Compound  Space group  Theory  Result
YGaAl  Pnma  r2SCAN meta-GGA  bulk modulus 82 GPa
Sr<sub>2</sub>Sc<sub>2</sub>O<sub>5</sub>  Pbam, orthorhombic  r2SCAN meta-GGA  magnetic moment 0.00 μB/atom